{"formula": "scheelite-type SmAsO4", "xc": "DFT-r2SCAN", "average second-order on-site IFC of Sm atoms [N/m]": 218, "average second-order on-site IFC of As atoms [N/m]": 753, "average second-order on-site IFC of O atoms [N/m]": 260}
{"formula": "LuZnPO", "sg": "R-3m", "xc": "DFT-r2SCAN", "average second-order on-site IFC of Lu atoms [N/m]": 180, "average second-order on-site IFC of Zn atoms [N/m]": 110, "average second-order on-site IFC of P atoms [N/m]": 169, "average second-order on-site IFC of O atoms [N/m]": 158}
{"formula": "BaCu2Te2", "sg": "Pnma", "xc": "r2SCAN+rVV10", "average second-order on-site IFC of Ba atoms [N/m]": 63, "average second-order on-site IFC of Cu atoms [N/m]": 47, "average second-order on-site IFC of Te atoms [N/m]": 106}
{"formula": "Y3Cu3Sb4", "sg": "I-43d", "xc": "DFT-r2SCAN", "average second-order on-site IFC of Y atoms [N/m]": 90, "average second-order on-site IFC of Cu atoms [N/m]": 96, "average second-order on-site IFC of Sb atoms [N/m]": 121}
{"formula": "Ba3MgNb2O9", "sg": "P-3m1", "xc": "DFT-r2SCAN", "average second-order on-site IFC of Ba atoms [N/m]": 113, "average second-order on-site IFC of Mg atoms [N/m]": 140, "average second-order on-site IFC of Nb atoms [N/m]": 472, "average second-order on-site IFC of O atoms [N/m]": 176}
{"formula": "LiAg3Ir2O6", "sg": "C2/m", "xc": "DFT-r2SCAN", "average second-order on-site IFC of Li atoms [N/m]": 36, "average second-order on-site IFC of Ag atoms [N/m]": 121, "average second-order on-site IFC of Ir atoms [N/m]": 571, "average second-order on-site IFC of O atoms [N/m]": 203}
{"formula": "KIn(TeO3)2", "sg": "Pnma", "xc": "DFT-r2SCAN", "average second-order on-site IFC of K atoms [N/m]": 42, "average second-order on-site IFC of In atoms [N/m]": 249, "average second-order on-site IFC of Te atoms [N/m]": 512, "average second-order on-site IFC of O atoms [N/m]": 210}
{"formula": "ordered Mg0.25Cd0.75O", "sg": "P-43m", "xc": "DFT-r2SCAN", "average second-order on-site IFC of Mg atoms [N/m]": 194, "average second-order on-site IFC of Cd atoms [N/m]": 148, "average second-order on-site IFC of O atoms [N/m]": 168}
{"formula": "Cs2Rb2ZnAs2", "sg": "R-3m", "xc": "r2SCAN+rVV10", "average second-order on-site IFC of Cs atoms [N/m]": 24, "average second-order on-site IFC of Rb atoms [N/m]": 22, "average second-order on-site IFC of Zn atoms [N/m]": 121, "average second-order on-site IFC of As atoms [N/m]": 81}
{"formula": "Y2BiIrO8", "sg": "Cmmm", "xc": "DFT-r2SCAN", "average second-order on-site IFC of Y atoms [N/m]": 222, "average second-order on-site IFC of Bi atoms [N/m]": 352, "average second-order on-site IFC of Ir atoms [N/m]": 672, "average second-order on-site IFC of O atoms [N/m]": 188}
{"formula": "ZnInGeAs3", "sg": "Cm", "xc": "r2SCAN+rVV10", "average second-order on-site IFC of Zn atoms [N/m]": 108, "average second-order on-site IFC of In atoms [N/m]": 139, "average second-order on-site IFC of Ge atoms [N/m]": 176, "average second-order on-site IFC of As atoms [N/m]": 163}
{"formula": "TaPd", "sg": "P4/nmm", "xc": "DFT-r2SCAN", "average second-order on-site IFC of Ta atoms [N/m]": 206, "average second-order on-site IFC of Pd atoms [N/m]": 138}